crystal  symmetry  method  result
tetragonal RhPtAl2  P4/mmm, #123  DFT (PBE)  conventional cell volume (Z = 1) 56.92 Å³
tetragonal ZnHgS2  P-4m2, #115  Stillinger-Weber (force field)  conventional cell volume 89.23 Å³; number of formula units Z 1; volume per atom 22.31 Å³
HfTaN2  P-6m2  PET-OMat-S (machine-learned potential)  conventional cell volume (Z = 1) 44.55 Å³
tetragonal NbRhAl2  P4/mmm, #123  r2SCAN+D3(BJ)-ATM  conventional cell volume (4 atoms) 59.12 Å³
NbPt3  P21/m  rev-vdW-DF2  conventional cell volume (Z = 4) 251.4 Å³
MnAl2O4 spinel  Fd-3m  DFT (r2SCAN)  conventional cell volume 549.2 Å³; number of atoms in the cell 56; volume per atom 9.808 Å³
orthorhombic Mo2VReS8  Imm2, #44  HSE06+D3(BJ)  conventional cell volume 390.6 Å³; number of formula units Z 2
orthorhombic Sc3Co4P4  Immm, #71  DFT (r2SCAN)  conventional cell volume (Z = 2) 287.8 Å³; volume per atom 13.08 Å³
orthorhombic Fe5Ir3  Cmmm, #65  DFT (r2SCAN)  conventional cell volume 211.0 Å³; number of formula units Z 2
hexagonal SrCuGe  P6_3/mmc, #194  DFT (PBEsol)  conventional cell volume 136.6 Å³; number of formula units Z 2; volume per atom 22.76 Å³
monoclinic VTi3Si2Ge2  Pm, #6  DFT (PBEsol)  conventional cell volume 117.3 Å³; number of atoms in the cell 8; volume per atom 14.66 Å³
trigonal Ge2Bi2O5  P-3m1, #164  DFT (LDA)  conventional cell volume (9 atoms) 130.8 Å³; volume per atom 14.54 Å³
cubic GeSe  -  r2SCAN+SOC  conventional cell volume 177.3 Å³; number of formula units Z 4
tetragonal CuZn2AlTe4  I-42m, #121  hybrid DFT (HSE06)  conventional cell volume (16 atoms) 453.3 Å³
YNi4Pt  F-43m  DFT (r2SCAN)  conventional cell volume 324.7 Å³; number of atoms in the cell 24
zinc-blende GaP  F-43m  DFT (PBEsol)  conventional cell volume (Z = 4) 164.9 Å³
antifluorite Mg2Sn  Fm-3m  DFT (LDA)  conventional cell volume (12 atoms) 299.8 Å³; volume per atom 24.98 Å³
rock-salt YAs  -  DFT (PBE)  conventional cell volume (Z = 4) 197.2 Å³
tetragonal La2SbSe  P4/mmm, #123  r2SCAN+rVV10  conventional cell volume (Z = 1) 126.4 Å³
rhombohedral Pt3PdBi8  R-3, #148  DFT (PBE)  conventional cell volume (hexagonal axes, 36 atoms) 957.3 Å³; volume per atom 26.59 Å³
rock-salt LiI  -  PBEsol+D3  conventional cell volume 202.4 Å³; number of atoms in the cell 8; volume per atom 25.30 Å³
trigonal CsKHgF6  P3m1, #156  DFT (r2SCAN)  conventional cell volume 160.3 Å³; number of atoms in the cell 9; volume per atom 17.81 Å³
rhombohedral InSnS  R-3m, #166  optPBE-vdW  conventional cell volume (hexagonal axes) 560.4 Å³; number of atoms in the cell 18
α-TeO2  -  AM05  conventional cell volume 180.2 Å³; number of formula units Z 4